Crystal, Symmetry, Case, Method, Remark, Result
Cs2Al2Sb2O7, P-3m1, -, r²SCAN, -, √⟨u²⟩ per Cartesian component for Cs at 0 K 0.044 angstrom; √⟨u²⟩ per Cartesian component for Al at 0 K 0.046 angstrom; √⟨u²⟩ per Cartesian component for Sb at 0 K 0.038 angstrom; √⟨u²⟩ per Cartesian component for O at 0 K 0.064 angstrom
non-crystalline Sr₂₀Ti₂₀O₆₀ (at.%), -, "europium at the strontium position, averaged over sites", r²SCAN, the same calculation in HSE06 failed its lab check; a learned potential made the glass, (1+/0) defect level above the top of the valence band 1.87 eV; (0/1−) defect level above the top of the valence band 3.41 eV